First-principles data

Within r2SCAN+rVV10, Fd-3m LaNi<sub>2</sub>(100)/P2<sub>1</sub>/m Nb<sub>2</sub>Se<sub>3</sub>(10-1) is found to have a contact potential difference (CPD) of -1.90 eV.